| Compound | Symmetry | System | Functional | Result |
|---|---|---|---|---|
| aragonite-type SrCO₃ | - | - | SCAN | stiffness matrix element C33 132 GPa; stiffness matrix element C44 43.3 GPa; stiffness matrix element C66 27.0 GPa |
| orthorhombic Ga1 La1 Pd1 (101) | Pnma | - | r²SCAN | meta-GGA (r2SCAN) adsorption energy for *C 2.297 eV; CH₃ adsorption energy (r2SCAN) 0.28 eV; r2SCAN adsorption energy of C relative to that of CH₃ 2.02 eV |
| orthorhombic Al1 Cd1 N1 O1 | Pmc2₁ | - | MACE-MPA-0 (machine-learned potential) | bulk modulus 125 GPa |
| NbMnNiPt | Pmmm | - | r²SCAN | elastic constant C11 254 GPa; elastic constant C12 141 GPa; elastic constant C13 150 GPa; elastic constant C22 268 GPa; elastic constant C23 152 GPa; elastic constant C33 355 GPa |
| Sr2ErRuO6 | P21/c | - | r²SCAN | magnitude of the Ru quadrupole coupling constant 4.90 MHz; highest zero-field quadrupole resonance frequency of the Ru nuclei 1.30 MHz |
| cubic C1 Sc3 Zn1 | Pm3̄m | - | r²SCAN | μ_0M_s 0.11 T; spin polarization at the Fermi level -52 % |
| rhombohedral Ag1 Cl1 S1 Sr1 | R3̄m | - | r2SCAN+rVV10 | energy above the convex hull 43 meV/atom; cohesive energy 4.09 eV atom⁻¹; density ρ 4.40 g/cc |
| monoclinic Nb1 Sn2 Ti1 | Pm | - | r²SCAN | density ρ 7.74 g/cc; E_hull (compound itself excluded from the hull) 18 meV/atom; cohesive energy 4.66 eV atom⁻¹; density of states at the Fermi level 0.31 per eV per atom |
| tetragonal Be1 S2 Zn1 | P4̄m2 | - | r²SCAN | highest polar LO phonon frequency 613 1/cm |
| tetragonal Nb6 Ta1 Zn1 | I4/mmm | - | PET-OMat-S (machine-learned potential) | lowest zone-center optical phonon frequency (negative if imaginary) 84.02 1/cm |
| 1T-HfS₂ | - | biaxially strained by +1.5% in the (0001) plane, cell otherwise fixed | r2SCAN+D3(BJ) | lowest zone-center optical phonon frequency (negative if imaginary) 154.1 1/cm |
| monoclinic Ti3 W1 | P2₁/m | - | r²SCAN | unscreened Drude plasma energy 3.96 eV; minimum unscreened plasma energy over polarizations 3.02 eV; lowest plasmon energy ħω_pl 14.70 eV; solar-weighted absorptance of an optically thick sample 40 %; T_vis of a 10 nm film 23 %; spectral extent of optical hyperbolicity 0.00 eV |
| Tl2MnUTe4 | P2/m | - | r2SCAN+rVV10 | Mn spin moment magnitude (with SOC) 4.48 μ_B; U spin moment magnitude (with SOC) 2.14 μ_B; net spin magnetisation including spin-orbit coupling 6.92 μB per formula unit |
| diamond (C) | - | calculated at 600 K | r²SCAN | phonon frequency below which 50% of the heat is carried 644 1/cm; phonon frequency below which 90% of the heat is carried 908 1/cm |
| orthorhombic Cu5 Ga2 Ni1 S8 | Imm2 | - | r²SCAN | density ρ 4.43 g/cc; E_hull (compound itself excluded from the hull) 157 meV/atom; cohesive energy 3.72 eV atom⁻¹; density of states at the Fermi level 0.58 per eV per atom |
| trigonal S3 Se3 Sn2 Zr1 | P3m1 | +1% (0001) biaxial strain | TASK | calculated VBM–CBM gap 1.31 eV |